* alpha-lithium nitride: AFQMC on cohesion (against r2SCAN) AFQMC correction to E_coh 0.05 eV per atom